DFT results

According to PBEsol, Ni3AuZn2 (P4/mmm) has a volume of the unit cell (Z = 1) of 73.26 Å³ and a volume per atom of 12.21 Å³. According to r²SCAN, Ag4(SO4)Te (P213) has a volume of the unit cell of 668.0 Å³ and a number of formula units Z of 4. According to r²SCAN, CsSiTe₃ (Cc, #9) has a volume of the unit cell of 1616 Å³, a number of atoms in the cell of 40 and a volume per atom of 40.41 Å³. According to r²SCAN, Ni₄Zn₃Ge (nickel zinc germanide) (I4/mmm, #139) has a volume of the unit cell (Z = 2) of 187.4 Å³ and a volume per atom of 11.71 Å³. At the r²SCAN+rVV10 level, Zr₂InN MAX phase shows a volume of the unit cell of 138.6 Å³, a number of atoms in the cell of 8 and a volume per atom of 17.33 Å³. According to r²SCAN+rVV10+SOC, calcium bromide (CaBr₂) (Pnma, #62) has a volume of the unit cell (Z = 4) of 388.9 Å³. At the PET-OMat-S (machine-learned potential) level, TlVCGe (R3m, #160) shows a volume of the unit cell (hexagonal axes, Z = 3) of 253.7 Å³. According to PBEsol, MgHg₃Te₄ (magnesium mercury telluride) (R3m, #160) has a volume of the unit cell (hexagonal axes) of 821.0 Å³ and a number of formula units Z of 3. According to r²SCAN, Y₂Zr₃Ta₂C₆ (yttrium zirconium tantalum carbide) (R3̄m, #166) has a volume of the unit cell (hexagonal axes) of 551.9 Å³ and a number of atoms in the cell of 39. At the PET-MAD-S 1.6 (machine-learned potential) level, Sr₂Si₃Al₅ (P4̄m2, #115) shows a volume of the unit cell (Z = 1) of 208.9 Å³. According to RPBE, fcc cobalt has a volume of the unit cell (4 atoms) of 44.67 Å³ and a volume per atom of 11.17 Å³. According to PBEsol, Hf2TiRuO8 (C2/m) has a volume of the unit cell (24 atoms) of 274.3 Å³. At the SG4 level, TiIr2 (Cmmm) shows a volume of the unit cell of 171.5 Å³ and a number of formula units Z of 4. According to SevenNet-0 (machine-learned potential), intermetallic Co₂PdNi₉ (P4/mmm, #123) has a volume of the unit cell of 134.9 Å³ and a number of atoms in the cell of 12. At the SevenNet-l3i5 (machine-learned potential) level, Hf₃Zr₂C₄N (R3m, #160) shows a volume of the unit cell (hexagonal axes) of 379.9 Å³ and a number of formula units Z of 3. At the PBE+U level, Mn3NiV8O16 (Cm) shows a volume of the unit cell (Z = 2) of 647.4 Å³ and a volume per atom of 11.56 Å³. At the PBE level, intermetallic PdSn₃ (Cmce, #64) shows a volume of the unit cell (32 atoms) of 757.1 Å³. At the PBEsol level, W₃Mo₃B₂P₂ (Amm2, #38) shows a volume of the unit cell (20 atoms) of 252.9 Å³ and a volume per atom of 12.65 Å³. At the r²SCAN+rVV10 level, C19H31ClN2O (P1) shows a volume of the unit cell of 450.4 Å³ and a number of formula units Z of 1. According to r²SCAN+rVV10, Ba₃Se₄I₂ (C2/c, #15) has a volume of the unit cell of 1291 Å³, a number of formula units Z of 4 and a volume per atom of 35.87 Å³. At the PBE level, Na2ZrSe3 (C2/m) shows a volume of the unit cell of 588.5 Å³ and a number of atoms in the cell of 24. According to r²SCAN, CuNi4S8 (F-43m) has a volume of the unit cell of 849.2 Å³, a number of atoms in the cell of 52 and a volume per atom of 16.33 Å³. According to r²SCAN, Sr₂Sc₂O₅ (strontium scandium oxide) (C2/m, #12) has a volume of the unit cell of 265.4 Å³ and a number of formula units Z of 2. According to r²SCAN, VO2 (P-1) has a volume of the unit cell (Z = 4) of 139.9 Å³. At the PBE level, intermetallic Mn₂CoPd (P4/mmm, #123) shows a volume of the unit cell (Z = 1) of 53.94 Å³. According to r²SCAN, intermetallic Au₇In₂Ga₂ (C2/m, #12) (remark: doubtful: it relaxed to a cell whose proportions differ from the given one's by over 8%) has a volume of the unit cell (22 atoms) of 439.6 Å³. According to r²SCAN, NaBa₃N (sodium barium nitride) (P6₃/mmc, #194) has a volume of the unit cell of 439.6 Å³, a number of atoms in the cell of 10 and a volume per atom of 43.96 Å³. At the HSE06 level, HCdOF (Pmn21) shows a volume of the unit cell (Z = 2) of 93.83 Å³. According to PBEsol, ZrTiO4 (Pnc2) has a volume of the unit cell (12 atoms) of 134.8 Å³ and a volume per atom of 11.24 Å³. According to PBE, intermetallic Fe₅Co₄Pd (P4/mmm, #123) has a volume of the unit cell of 119.8 Å³, a number of atoms in the cell of 10 and a volume per atom of 11.98 Å³. According to r²SCAN, SrAl2O4 (Pnma) has a volume of the unit cell of 284.2 Å³ and a number of atoms in the cell of 28. At the r²SCAN level, Lu₃SnC (lutetium tin carbide) (Pm3̄m, #221) shows a volume of the unit cell of 105.6 Å³, a number of atoms in the cell of 5 and a volume per atom of 21.12 Å³.